Crystal, Space group, System, Theory, Result
BaSrZn6In, P-3m1, P-3m1 order with 0% unlike pairs, HSE06, calculated electronic band gap 0.00 eV
AuSc6As2Se3, C2/m, -, r²SCAN, nearest-neighbour Sc–As distance 2.69 Å; nearest-neighbour Sc–Se distance 2.72 Å; nearest-neighbour Sc–Au distance 2.74 Å
HgAg2SrBr6, R3, -, r2SCAN+rVV10, electron effective mass 0.39 m_0
Mo6Nb5Ti, Immm, -, r²SCAN, unscreened intraband plasma energy 7.12 eV; smallest principal value of unscreened ħω_p 6.70 eV; lowest-energy plasmon 11.03 eV; localized surface plasmon resonance quality factor −ε1/ε2 at 633 nm 0.16; solar absorptance αs (opaque) 31 %; visible light transmittance of a 10 nm film 20 %